First-principles data

At the r²SCAN+U+rVV10 level, MoBr3 in P63/mcm shows a 11 component of the elastic stiffness tensor in Voigt notation of 24.0 GPa, a 12 component of the elastic stiffness tensor in Voigt notation of 6.0 GPa, a 13 component of the elastic stiffness tensor in Voigt notation of 4.4 GPa, a 33 component of the elastic stiffness tensor in Voigt notation of 58.8 GPa and a 44 component of the elastic stiffness tensor in Voigt notation of 1.8 GPa.
According to r²SCAN shifted to the HSE06 gap, TlLu(CO3)2 in C2/c has a long-wavelength index of refraction of 1.78, a clamped-ion dielectric permittivity ε(∞) of 3.18, a refractive index at a wavelength of 589 nm of 1.81, a Δn (long-wavelength limit) of 0.142, a birefringence (λ = 589 nm) of 0.150 and an Abbe no. of 41.
At the r²SCAN level, ternary skutterudite Ge3Ir2S3 in R-3 shows an electron effective mass of 1.90 m_e.
According to r²SCAN+rVV10, a-TaNbGeOx (Ta:Nb:Ge = 56:30:14) (remark: a learned potential made the glass) has a Cahill-Watson-Pohl minimum thermal conductivity at T = 300 K of 0.78 W/mK, a Cahill–Pohl κ_min(T → ∞) of 0.83 W/mK, a vL of 4.11 km/s and a transverse speed of sound of 2.35 km/s.
According to GW (G0W0 from PBE), GaAl6As7 in R3m has a calculated Eg^dir of 2.236 eV.
According to PBE0, a magnesium-on-zirconium substitution adjacent to a carbon-on-oxygen substitution in baddeleyite (ZrO2) has a metastable double donor level (+1/+2) above Ev of 3.98 eV and a metastable donor level (0/+1) above Ev of 3.93 eV.
According to HSE, Si_Al, Si_Ga or Si_In at the In0.5Al0.5P/In0.5Ga0.5P(001) interface (incorporated dose: 1.55x10^14 at/cm2) has a segregation energy from bulk In0.5Ga0.5P of 0.01 eV, a segregation energy from bulk In0.5Al0.5P of -0.15 eV and an energy of partitioning from In0.5Ga0.5P into In0.5Al0.5P of 0.16 eV.
At the DD-RSH-CAM level, a calcium interstitial in SrCa3Ge2 in Pmc21 (remark: further charges may be stable) shows a double donor level (+1/+2) above Ev of 0.73 eV, a double donor level (+1/+2) below Ec of 0.03 eV, a donor level (0/+1) above Ev of 0.76 eV and a donor level (0/+1) below Ec of 0.00 eV.
According to r²SCAN, Sc2Au17 in R-3m has a magnitude of the Sc spin magnetic moment with spin-orbit coupling of 0.30 μB and a net spin magnetic moment including spin–orbit interaction of 0.80 μB per formula unit.
According to r²SCAN+rVV10, Ba5BiP2 in I4/mcm has a bulk modulus of 29 GPa.
At the r²SCAN level, Ag2PdRuF8 in P-1 shows a ⟨V_Bader⟩(Ag) of 18.9 Å^3, a ⟨V_Bader⟩(Pd) of 19.1 Å^3, a ⟨V_Bader⟩(Ru) of 10.6 Å^3 and a ⟨V_Bader⟩(F) of 13.3 Å^3.
At the r²SCAN+rVV10 level, amorphous C80Si20 at 3.013 g/cm³ (remark: a learned potential made the glass; this method failed its lab check; its conductivities tend to be low) shows an Allen–Feldman thermal conductivity κAF at T = 100 K of 0.433 W/mK, an Allen–Feldman thermal conductivity κAF at T = 150 K of 0.751 W/mK, an Allen–Feldman thermal conductivity κAF at T = 200 K of 1.02 W/mK, an Allen–Feldman thermal conductivity κAF at T = 250 K of 1.25 W/mK, an Allen–Feldman thermal conductivity κAF at T = 400 K of 1.66 W/mK and an Allen–Feldman thermal conductivity κAF at T = 500 K of 1.81 W/mK.